Simulation summary

Ni2ScSnO6 [R3]
functional: r²SCAN+U
energy above the convex hull: 59 meV per atom
density of states at the Fermi level: 0.19 per eV per atom
bare Sommerfeld coefficient: 4.4 mJ/(mol K²)
calculated density: 5.85 g/cm³
E_form (SOC): -2.015 eV per atom

CoPt3Sc2Si4 [P-4m2]
functional: r²SCAN
energy above the convex hull: 60 meV per atom
cohesive energy per atom: 5.81 eV per atom
density of states at the Fermi level: 0.43 per eV per atom
bare Sommerfeld coefficient: 10.1 mJ/(mol K²)
calculated density: 9.03 g/cm³
E_form (SOC): -0.956 eV per atom

AlO8P2Sr [P-3m1]
functional: r²SCAN
energy above the convex hull: 95 meV per atom
cohesive energy per atom: 5.63 eV per atom
density of states at the Fermi level: 0.32 per eV per atom
bare Sommerfeld coefficient: 9.1 mJ/(mol K²)
calculated density: 3.37 g/cm³

OSc2TiZn [P4/mmm]
functional: r²SCAN
energy above the convex hull: 58 meV per atom
cohesive energy per atom: 4.82 eV per atom
density of states at the Fermi level: 0.51 per eV per atom
bare Sommerfeld coefficient: 6.05 mJ/(mol K²)
calculated density: 4.69 g/cm³

Sc5ZrIn2 [Pbam]
functional: r²SCAN
energy above the convex hull: 32 meV per atom
cohesive energy per atom: 4.17 eV per atom
density of states at the Fermi level: 0.71 per eV per atom
bare Sommerfeld coefficient: 13.28 mJ/(mol K²)
calculated density: 4.91 g/cm³

CHf2In2Ti4 [Immm]
functional: r²SCAN
energy above the convex hull: 62 meV per atom
cohesive energy per atom: 5.27 eV per atom
density of states at the Fermi level: 0.60 per eV per atom
bare Sommerfeld coefficient: 12.78 mJ/(mol K²)
calculated density: 8.25 g/cm³
E_form (SOC): -0.393 eV per atom

Si2Sr [P4_332]
functional: r²SCAN
energy above the convex hull: 0.0 meV per atom
cohesive energy per atom: 4.13 eV per atom
density of states at the Fermi level: 0.11 per eV per atom
bare Sommerfeld coefficient: 0.75 mJ/(mol K²)
calculated density: 3.41 g/cm³
observed: density 3.35 g/cm³ (cubic)

CdMg3 [P6_3/mmc]
functional: r²SCAN
energy above the convex hull: 0.0 meV per atom
cohesive energy per atom: 1.63 eV per atom
density of states at the Fermi level: 0.28 per eV per atom
bare Sommerfeld coefficient: 2.64 mJ/(mol K²)
calculated density: 3.60 g/cm³

As3Ca2HfRh4 [P-4m2]
functional: r²SCAN
energy above the convex hull: 79 meV per atom
cohesive energy per atom: 5.02 eV per atom
density of states at the Fermi level: 0.39 per eV per atom
bare Sommerfeld coefficient: 9.2 mJ/(mol K²)
calculated density: 8.14 g/cm³
E_form (SOC): -0.928 eV per atom

As2BaFeRu [I-4m2]
functional: r²SCAN
energy above the convex hull: 58 meV per atom
cohesive energy per atom: 4.44 eV per atom
density of states at the Fermi level: 0.21 per eV per atom
bare Sommerfeld coefficient: 2.50 mJ/(mol K²)
calculated density: 6.97 g/cm³

GaSTe2Y4 [P2/m]
functional: r²SCAN+rVV10
energy above the convex hull: 24 meV per atom
cohesive energy per atom: 5.14 eV per atom
density of states at the Fermi level: 0.39 per eV per atom
bare Sommerfeld coefficient: 7.44 mJ/(mol K²)
calculated density: 5.64 g/cm³
E_form (SOC): -1.578 eV per atom

Cu2S4U [Imma]
functional: r²SCAN
energy above the convex hull: 107 meV per atom
cohesive energy per atom: 4.44 eV per atom
density of states at the Fermi level: 0.45 per eV per atom
bare Sommerfeld coefficient: 7.49 mJ/(mol K²)
calculated density: 5.93 g/cm³
E_form (SOC): -0.872 eV per atom

Sr2Ir3CuGe4 [P-4m2]
functional: r²SCAN
energy above the convex hull: 96 meV per atom
cohesive energy per atom: 4.98 eV per atom
density of states at the Fermi level: 0.53 per eV per atom
bare Sommerfeld coefficient: 12.6 mJ/(mol K²)
calculated density: 9.74 g/cm³
E_form (SOC): -0.538 eV per atom

BaRuY3 [P6_3/mmc]
functional: r²SCAN
energy above the convex hull: 58 meV per atom
cohesive energy per atom: 4.32 eV per atom
density of states at the Fermi level: 0.79 per eV per atom
bare Sommerfeld coefficient: 9.35 mJ/(mol K²)
calculated density: 4.94 g/cm³

Co2Sc2Zr3 [C2/m]
functional: r²SCAN
energy above the convex hull: 61 meV per atom
cohesive energy per atom: 5.08 eV per atom
density of states at the Fermi level: 0.76 per eV per atom
bare Sommerfeld coefficient: 12.53 mJ/(mol K²)
calculated density: 5.77 g/cm³

CuGe3La2Ni4 [P-4m2]
functional: r²SCAN
energy above the convex hull: 3 meV per atom
cohesive energy per atom: 4.79 eV per atom
density of states at the Fermi level: 0.67 per eV per atom
bare Sommerfeld coefficient: 15.7 mJ/(mol K²)
calculated density: 7.84 g/cm³

CoNiSi2Y [I-4m2]
functional: r²SCAN
energy above the convex hull: 0.0 meV per atom
cohesive energy per atom: 5.39 eV per atom
density of states at the Fermi level: 0.38 per eV per atom
bare Sommerfeld coefficient: 4.50 mJ/(mol K²)
calculated density: 5.90 g/cm³

CLaMn [P-1]
functional: r²SCAN
energy above the convex hull: 78 meV per atom
cohesive energy per atom: 5.08 eV per atom
density of states at the Fermi level: 0.28 per eV per atom
bare Sommerfeld coefficient: 1.98 mJ/(mol K²)
calculated density: 6.31 g/cm³

AgBa2Ge3Pd4 [P-4m2]
functional: r²SCAN
energy above the convex hull: 63 meV per atom
cohesive energy per atom: 4.10 eV per atom
density of states at the Fermi level: 0.50 per eV per atom
bare Sommerfeld coefficient: 11.7 mJ/(mol K²)
calculated density: 7.96 g/cm³

Cl9LiRb3V2 [C2/m]
functional: r²SCAN+U+rVV10
energy above the convex hull: 28 meV per atom
density of states at the Fermi level: 0.26 per eV per atom
bare Sommerfeld coefficient: 9.2 mJ/(mol K²)
calculated density: 3.15 g/cm³

Cl8IrKTl2 [P2/m]
functional: r²SCAN+rVV10
energy above the convex hull: 97 meV per atom
cohesive energy per atom: 3.09 eV per atom
density of states at the Fermi level: 0.44 per eV per atom
bare Sommerfeld coefficient: 12.5 mJ/(mol K²)
calculated density: 4.74 g/cm³
E_form (SOC): -1.094 eV per atom

Y4RuAl12 [Im-3m]
functional: r²SCAN
energy above the convex hull: 46 meV per atom
cohesive energy per atom: 4.40 eV per atom
density of states at the Fermi level: 0.43 per eV per atom
bare Sommerfeld coefficient: 17.2 mJ/(mol K²)
calculated density: 4.05 g/cm³

Y3NiSn7 [Amm2]
functional: r²SCAN
energy above the convex hull: 43 meV per atom
cohesive energy per atom: 4.15 eV per atom
density of states at the Fermi level: 0.38 per eV per atom
bare Sommerfeld coefficient: 9.9 mJ/(mol K²)
calculated density: 7.13 g/cm³
E_form (SOC): -0.528 eV per atom

Ba2Pd4RhSb3 [P-4m2]
functional: r²SCAN
energy above the convex hull: 119 meV per atom
cohesive energy per atom: 4.03 eV per atom
density of states at the Fermi level: 0.73 per eV per atom
bare Sommerfeld coefficient: 17.3 mJ/(mol K²)
calculated density: 8.28 g/cm³
E_form (SOC): -0.671 eV per atom

AlO12Rb2U3 [R-3m]
functional: r²SCAN
energy above the convex hull: 94 meV per atom
cohesive energy per atom: 6.05 eV per atom
density of states at the Fermi level: 0.48 per eV per atom
bare Sommerfeld coefficient: 20.3 mJ/(mol K²)
calculated density: 5.95 g/cm³
E_form (SOC): -3.018 eV per atom

CuTa5 [Cmmm]
functional: r²SCAN
energy above the convex hull: 110 meV per atom
cohesive energy per atom: 7.18 eV per atom
density of states at the Fermi level: 1.02 per eV per atom
bare Sommerfeld coefficient: 14.46 mJ/(mol K²)
calculated density: 15.74 g/cm³
E_form (SOC): 0.103 eV per atom

CaGe2La [Amm2]
functional: r²SCAN
energy above the convex hull: 44 meV per atom
cohesive energy per atom: 4.27 eV per atom
density of states at the Fermi level: 0.65 per eV per atom
bare Sommerfeld coefficient: 6.16 mJ/(mol K²)
calculated density: 5.21 g/cm³

BaMgZn4Al2 [R-3m]
functional: r²SCAN
energy above the convex hull: 110 meV per atom
cohesive energy per atom: 2.24 eV per atom
density of states at the Fermi level: 0.34 per eV per atom
bare Sommerfeld coefficient: 6.40 mJ/(mol K²)
calculated density: 4.76 g/cm³

Mg2Y Laves phase
functional: r²SCAN
energy above the convex hull: 0.0 meV per atom
cohesive energy per atom: 2.62 eV per atom
density of states at the Fermi level: 0.90 per eV per atom
bare Sommerfeld coefficient: 6.39 mJ/(mol K²)
calculated density: 2.92 g/cm³

AgBaF6 [R-3m]
functional: r²SCAN
energy above the convex hull: 88 meV per atom
cohesive energy per atom: 3.44 eV per atom
density of states at the Fermi level: 0.37 per eV per atom
bare Sommerfeld coefficient: 6.88 mJ/(mol K²)
calculated density: 4.88 g/cm³

AgGaZr2 [Fm-3m]
functional: r²SCAN
energy above the convex hull: 112 meV per atom
cohesive energy per atom: 4.58 eV per atom
density of states at the Fermi level: 0.24 per eV per atom
bare Sommerfeld coefficient: 2.28 mJ/(mol K²)
calculated density: 7.69 g/cm³

In6Zr5 [Immm]
functional: r²SCAN
energy above the convex hull: 101 meV per atom
cohesive energy per atom: 4.22 eV per atom
density of states at the Fermi level: 0.53 per eV per atom
bare Sommerfeld coefficient: 13.6 mJ/(mol K²)
calculated density: 7.59 g/cm³